compound  symmetry  system  theory  result
La<sub>3</sub>Cu<sub>2</sub>Al<sub>7</sub>  R-3m  -  r2SCAN  elastic shear modulus 55.0 GPa; Young's modulus 135 GPa; negative ratio of transverse to axial strain 0.22; density 5.07 g/cm^3; bulk modulus (K) 81.1 GPa; universal anisotropy index A^U 0.23
Rb<sub>3</sub>(B<sub>12</sub>H<sub>12</sub>)Br  R-3m  mobile electrons  HSE06+SOC  maximum PF/τ at 900 K with a Seebeck coefficient of at least 100 μV/K in magnitude 14 ×10¹⁰ W/(m K² s)